Computed values

| Crystal | Symmetry | Functional | Result |
|---|---|---|---|
| Pb4HfGe5 | I-4, No. 82 | r2SCAN | conventional cell volume 623.6 Å³; number of atoms in the cell 20 |
| ScInGe2O7 | C2, No. 5 | r2SCAN | conventional cell volume 279.8 Å³; number of formula units Z 2 |
| ReGaBeO6 | P1, No. 1 | r²SCAN+rVV10 | conventional cell volume (Z = 2) 255.1 Å³ |
| RbZrBr3 | P63/mmc | PBEsol | conventional cell volume 305.2 Å³; number of atoms in the cell 10 |
| K2Na2O3 | Immm, No. 71 | r²SCAN+rVV10 | conventional cell volume 244.0 Å³; number of formula units Z 2 |
| SnPtSe4 | C2/c | PBE+D3(BJ) | conventional cell volume 544.9 Å³; number of formula units Z 4 |
| Ta3Ba2KO10 | I4mm, No. 107 | r2SCAN | conventional cell volume (Z = 2) 479.7 Å³ |
| BeAgLiSiS4 | Pc, No. 7 | r²SCANh | conventional cell volume (16 atoms) 297.0 Å³ |